Calculated properties

| Crystal | Symmetry | Method | Unit-cell volume (4 atoms) [Å³] |
|---|---|---|---|
| hexagonal AuLi | #194 | r2SCAN | 73.87 |